First-principles data

Task: estimate the HSE result for a (001) slab of BaCa(CO3)2 (P21/m) (outermost layer O, subsurface C, from the bulk band edges).
Answer: surface ionisation energy 7.71 eV

Task: estimate the r²SCAN result for a (010) slab of Cu2CdSiSe3S (Pmn21).
Answer: surface ionisation energy 5.14 eV

Q: What does r2SCAN+U give for a (001) slab of perovskite YCrO3 (outermost layer 2 O, subsurface O, from the bulk band edges)?
A: The surface ionisation energy is 5.24 eV.

Q: What does HSE give for the (102) surface of Ag2AlBSe4 (I-4) (ending in Se over Ag2AlBSe, from the bulk band edges)?
A: The surface ionisation energy is 6.16 eV.